Calculated properties

- AlGaInTe3 (space group Cm, monoclinic), (001)-plane biaxial strain: +2.4%, cell clamped out of plane: HSE06+D3 mean NN distance 2.636 Å, minimum first-shell coordination distance d_min of Te 2.638 Å, distance from tellurium to the furthest atom in its first coordination sphere 2.864 Å
- PdCuPSeS (space group Cmc21), on the lattice of PdCuAsSeS: r2SCAN meta-GGA mean NN distance 2.280 Å, average P-site bond length (4 nearest neighbors) 2.374 Å
- MgBe2Zn2S5 (space group R3m), -3% biaxial strain in the (10-10) plane, other dimensions held: HSE06 hybrid DFT mean NN distance 2.172 Å, minimum first-shell coordination distance d_min of Be 2.040 Å, distance from beryllium to the furthest atom in its first coordination sphere 2.209 Å
- MnFe2PdPt2 (space group P4mm), on the lattice of MnFe2PdNi2: r2SCAN meta-GGA mean NN distance 2.562 Å, average Pt-site bond length (12 nearest neighbors) 2.606 Å
- Zn7PbO8 (space group P3m1, trigonal), (0001)-plane biaxial strain: +4.5%, cell clamped out of plane: r2SCAN meta-GGA mean NN distance 2.040 Å, minimum first-shell coordination distance d_min of O 1.997 Å, distance from oxygen to the furthest atom in its first coordination sphere 2.099 Å
- Hg6MgSe5Te2 (space group R3m, rhombohedral), (0001)-plane biaxial strain: -2.4%, cell clamped out of plane: r2SCAN meta-GGA mean NN distance 2.650 Å, minimum first-shell coordination distance d_min of Mg 2.531 Å, distance from magnesium to the furthest atom in its first coordination sphere 2.709 Å